DFT results

| Compound | Symmetry | Theory | Result |
|---|---|---|---|
| Y₃CAs | Cmcm, orthorhombic | DFT (r2SCAN) | worst-axis resistivity scaling figure of merit ρ0 × λ 134 ×10⁻¹⁶ Ω m² |
| Li₃Mn₂HfSe₆ (lithium manganese hafnium selenide) | C2/m, monoclinic | DFT (r2SCAN) | worst-axis resistivity scaling figure of merit ρ0 × λ 67.6 ×10⁻¹⁶ Ω m²; transport spin polarisation 100 % |